Calculations on LaYGe2 (space group Amm2) with DFT (r2SCAN) yield a DOS at the Fermi level of 0.55 per eV per atom.
With DFT (r2SCAN), we obtain for Ir3La6Ge (space group P21/m, monoclinic) a DOS at the Fermi level of 0.62 per eV per atom.
With r2SCAN+rVV10, we obtain for Bi2HfSr (space group R-3m, rhombohedral) a DOS at the Fermi level of 0.18 per eV per atom.
With r2SCAN+U, we obtain for AlNi3O6 (space group P-3m1, trigonal) a DOS at the Fermi level of 0.19 per eV per atom.
With DFT (r2SCAN), we obtain for InPd2Sc3 (space group P4/mmm, tetragonal) a DOS at the Fermi level of 0.59 per eV per atom.
With DFT (r2SCAN), we obtain for Pt2NiCa (space group R-3m, rhombohedral) a DOS at the Fermi level of 0.59 per eV per atom.
With DFT (r2SCAN), we obtain for MnRhCuZn (space group I-4m2) a DOS at the Fermi level of 0.18 per eV per atom.
With DFT (r2SCAN), we obtain for AuSrBa3 (space group Cm, monoclinic) a DOS at the Fermi level of 0.76 per eV per atom.
Calculations on SnRh5B2 (space group Immm, orthorhombic) with DFT (r2SCAN) yield a DOS at the Fermi level of 0.53 per eV per atom.
Calculations on Mg6PtIn3 (space group Pnnm) with DFT (r2SCAN) yield a DOS at the Fermi level of 0.33 per eV per atom.
Calculations on Pd4Ce3Si4 (space group Immm, orthorhombic) with DFT (r2SCAN) yield a DOS at the Fermi level of 0.90 per eV per atom.
Calculations on CuNi2La4 (space group Cc, monoclinic) with DFT (r2SCAN) yield a DOS at the Fermi level of 0.81 per eV per atom.